## Ba2AgGaS4 (space group P21/c)
r²SCAN+rVV10 shifted to the HSE06 gap results
photon energy hν at the 1 per micron onset of direct absorption: 3.14 eV
calculated absorption onset relative to the band gap: 0.17 eV
photon energy hν at the 10 per micron onset of direct absorption: 3.70 eV
direct absorption coefficient at 589 nm: 0.00 per μm
maximum theoretical PV efficiency for a 0.5-micrometer-thick absorber (direct absorption only): 3.3 %